V2In [I4/mmm]; r2SCAN; density of electronic states g(E) within roughly 0.2 eV on either side of the Fermi level 0.632 states/eV per atom; Fermi velocity averaged over the Fermi surface 3.819 10⁵ m/s